According to r2SCAN meta-GGA, Mg6Ir2Pd (P-3m1) has a wavelength (dip in reflectance) of 470 nm and a reflectance (dip in reflectance) of 47 %.

At the r2SCAN meta-GGA level, HoCo2Si2 (I4/mmm) shows a wavelength (dip in reflectance) of 480 nm and a reflectance (dip in reflectance) of 38 %.

At the r2SCAN meta-GGA level, PtCuZn6 (R-3m) shows a wavelength (dip in reflectance) of 420 nm and a reflectance (dip in reflectance) of 57 %.

At the r2SCAN meta-GGA level, Sc3Pd2Ag (P4/mmm) shows a wavelength (dip in reflectance) of 460 nm and a reflectance (dip in reflectance) of 22 %.

According to r2SCAN meta-GGA, BaGaSn3 (I4mm) has a wavelength (dip in reflectance) of 720 nm and a reflectance (dip in reflectance) of 58 %.

According to r2SCAN meta-GGA, Sr2AgIn (P2_1/m) has a wavelength (dip in reflectance) of 420 nm and a reflectance (dip in reflectance) of 40 %.

According to r2SCAN meta-GGA, CaLaPd6 (P-6m2) has a wavelength (dip in reflectance) of 440 nm and a reflectance (dip in reflectance) of 44 %.

At the r2SCAN meta-GGA level, NbRhP2 (Pnma) shows a wavelength (dip in reflectance) of 600 nm and a reflectance (dip in reflectance) of 43 %.